{"compound": "Ba2CoReO6", "space_group": "Fm-3m", "method": "r2SCAN+U", "11 component of the elastic stiffness tensor in Voigt notation [GPa]": 195, "12 component of the elastic stiffness tensor in Voigt notation [GPa]": 114, "44 component of the elastic stiffness tensor in Voigt notation [GPa]": 85.2}